Calculated properties

Crystal & Space group & Case & measured & Theory & Remark & Result \\
\hline
TlAs$_4$O$_6$Br & P6/mmm & - & - & r2SCAN + SOC & - & SOC-induced valence-band spin splitting 0.00 meV; VB spin-splitting coefficient α 0.00 eV Å; conduction-electron spin splitting 0.00 meV; spin-splitting coefficient α for conduction electrons 0.00 eV Å \\
K2CdBr4 & P21 & - & - & r2SCAN+rVV10 & - & average Bader volume of K 21.9 Å³; average Bader volume of Cd 20.5 Å³; average Bader volume of Br 43.2 Å³ \\
ScCuSrSe$_3$ & P2$_1$/m & - & - & DFT (r2SCAN) & - & Pugh ratio (K/G) 1.74; longitudinal elastic wave velocity (v$_l$) 4.35 km s⁻¹; transverse speed of sound 2.48 km s⁻¹; average sound speed v$_{avg}$ 2.76 km s⁻¹; θ$_{Debye}$ 286 K; minimum lattice thermal conductivity 0.63 W/mK \\
VNi7As2 & I4/mmm & - & - & DFT (r2SCAN) & - & average Bader volume of V 9.3 Å³; average Bader volume of Ni 11.8 Å³; average Bader volume of As 15.6 Å³ \\
Cr$_2$BiAgO$_8$ & I-4 & - & - & DFT (r2SCAN) & signs depend on the cell's orientation & second harmonic generation (SHG) coefficient d$_{31}$ -20.2 pm/V; second harmonic generation (SHG) coefficient d$_{14}$ 10.4 pm/V \\
Nb$_2$SrSe$_4$ & Pbcm & temperature: 300 & - & DFT (r2SCAN) & - & lattice contribution to the c-axis thermal conductivity at 300 K from Boltzmann transport theory at the r2SCAN level 5.76 W/mK \\
C$_{12}$H$_{12}$Na$_2$O$_{14}$Rb$_2$ & P-1 & - & - & r2SCAN+rVV10 shifted to the HSE06 gap & - & energy at which direct absorption first reaches 1 per micrometre 6.55 eV; theoretical onset energy in excess of the band gap E$_g$ 0.08 eV; energy at which direct absorption first reaches 10 per micrometre 7.27 eV; direct absorption coefficient at 589 nm 0.00 per μm; ideal solar cell efficiency η (thickness L = 0.5 μm, direct absorption) 0.0 % \\
Be$_2$PoTe & P-4m2 & - & - & HSE06+D3 & - & total magnetic moment per atom 0.00 Bohr magnetons per atom \\
Sc$_3$La & P-6m2 & - & - & DFT (r2SCAN) & - & mean net atomic charge of La from Bader analysis -0.28 e \\
Mg2CdZn3S6 & Cm & neutral Zn vacancy (site 1 of 3), 48-atom cell & - & DFT (r2SCAN) & - & average outward displacement of the defect's nearest neighbors 0.083 Å; largest atomic shift in the host crystal 0.145 Å \\
chalcopyrite AgAlTe$_2$(110) covered by fcc Al(111) & - & - & - & r2SCAN+rVV10 & this method failed a lab check: work of separation & work of separation W$_{sep}$ 0.63 J/m² \\
Ti$_2$Te$_3$Se & Pm & - & - & r2SCAN+rVV10 & - & elastic constant C$_{46}$ 5.0 GPa \\
Au$_3$Zr & Pmmn & - & - & DFT-PBEsol & - & G-modulus 54 GPa; Young's modulus 148 GPa \\
AlCa$_3$Na$_3$P$_4$ & P6$_3$mc & - & - & DFT (r2SCAN) & - & elastic constant C$_{11}$ 80.7 GPa; elastic constant C$_{12}$ 31.7 GPa; elastic constant C$_{13}$ 21.4 GPa; elastic constant C$_{33}$ 94.9 GPa; elastic constant C$_{44}$ 24.3 GPa \\
In$_6$Pd$_2$Rh & P-3m1 & - & - & DFT (r2SCAN) & - & optical dielectric constant (real part, 633 nm) -9.5; imaginary part of the dielectric constant at a wavelength of 633 nm 8.8 \\
MgSrBaAsP & Cmc2$_1$ & (010) slab, top layer Ba, then P & - & r2SCAN+rVV10 & - & change in distance of the outermost Ba atoms from the slab midplane on relaxation -0.26 Å \\
GeSb$_3$Se$_6$ & R3 & - & - & r2SCAN+rVV10 & - & theoretical E$_g$ 0.00 eV \\
Cs$_2$ZnF$_5$ & P4/mmm & - & - & DFT (LDA) & - & volume per atom 19.3 Å³/atom \\
AlLiI$_4$ & I-4 & biaxially strained by -1.5% in the (100) plane & - & DFT (r2SCAN) & - & lowest Γ-point phonon frequency excluding acoustic modes (imaginary reported as negative) 30.70 1/cm \\
PdRh$_2$Hf & P4/mmm & - & - & DFT (r2SCAN) & - & minimum Hf–Rh interatomic distance 2.77 Å; minimum Rh–Pd interatomic distance 2.77 Å \\
AlTiSc & P6$_3$/mmc & - & - & DFT (r2SCAN) & - & μ$_{0M}$ 0.37 T; spin polarization at the Fermi level 12 % \\
RbGe$_2$Br$_5$ & Cmcm & - & - & r2SCAN+rVV10 & - & Ge quadrupolar coupling magnitude 13.5 MHz; maximum germanium nuclear quadrupole resonance (NQR) frequency 2.18 MHz \\
PbFrF$_3$ & R3m & (11-20) slab & - & r2SCAN+rVV10 & - & γ$_{surf}$ 0.21 J/m² \\
LaWO4F & C2/m & - & - & DFT (r2SCAN) & - & G-modulus 17.1 GPa; Young's modulus 47.2 GPa; Poisson ratio (ν) 0.38; crystal density 5.13 g/cm3; bulk modulus 63.9 GPa; universal anisotropy index A^U 4.8 \\
V$_2$O$_5$ & C2/m & (001) slab, top layer O, then V & - & r2SCAN+rVV10 & - & change in distance of the outermost O atoms from the slab midplane on relaxation 0.01 Å \\
AuCuO$_2$ & C2/m & - & - & DFT (r2SCAN) & - & O quadrupolar coupling magnitude 5.59 MHz; maximum oxygen nuclear quadrupole resonance (NQR) frequency 1.58 MHz \\
tetragonal FeF$_2$(110)/monoclinic HgCdO$_2$(100) heterojunction & - & - & - & r2SCAN+rVV10 with HSE06 band edges & - & valence-band edge of FeF$_2$ above that of HgCdO$_2$ 0.385 eV; conduction-band edge of FeF$_2$ above that of HgCdO$_2$ 2.24 eV \\
InNb$_2$Zr$_2$ & P4/nmm & - & - & r2SCAN with the coupling to phonons & - & γ (r2SCAN) 23.55 mJ/(mol K²) \\
BaTm2S4 & Pnma & - & density = 5.75 g/cm³ (CaFe2O4 type, X-ray density) & r2SCAN+rVV10 & - & G-modulus 38.9 GPa; Young's modulus 98.5 GPa; Poisson ratio (ν) 0.27; crystal density 5.82 g/cm3; bulk modulus 70.4 GPa; universal anisotropy index A^U 0.08 \\
V$_3$HfS$_3$Se$_5$ & Pm & - & - & PBEsol+DMFT & - & largest long-lived d-shell local moment in the paramagnetic state 0.894 Bohr magnetons; instantaneous d-shell moment (maximum over sites) 1.965 Bohr magnetons; ratio of the quasiparticle effective mass to the band mass 1.758 \\
non-crystalline Hf$_{0.5}$La$_{0.39}$Si$_{0.11}$O$_x$N$_y$ (N/(N+O) = 0.26) & - & - & - & r2SCAN+rVV10 & a learned potential made the glass; this method failed its lab check; its conductivities tend to be low & Allen–Feldman thermal conductivity κ$_{AF}$ at T = 600 K 0.800 W/mK \\
MgSnB$_2$O$_6$ & R-3 & nitrogen atom occupying an oxygen lattice site & - & r2SCAN with HSE06 band edges & - & ZPL energy for hole capture by the -1 charge state 3.32 eV; d$_{FC}$ (hole capture, initial charge state -1) 1.14 eV; mean phonon energy of the q → q + 1 hole-capture transition with q = -1 98 meV; lower limit of the Huang-Rhys parameter for hole capture at q = -1 11.6; classical barrier ΔE$_b$ for non-radiative hole capture in the -1 charge state 1.04 eV; vertical emission energy for radiative hole capture by the -1 state 2.18 eV \\